When MgCd2Zn3Se6 (space group Pmm2) is calculated with PBEsol, the volume of the unit cell (12 atoms) is 297.6 Å³ and the volume per atom is 24.80 Å³.

When NbGa3B2 (space group Pmm2) is calculated with r2SCAN, the volume of the unit cell (72 atoms) is 1049 Å³ and the volume per atom is 14.57 Å³.

When Au2Ga2Se3S (space group Cm) is calculated with r2SCAN, the volume of the unit cell (16 atoms) is 416.0 Å³.

When LiTl2SbO6 (space group R3) is calculated with r2SCAN, the volume of the unit cell (hexagonal axes) is 374.1 Å³ and the number of formula units Z is 3.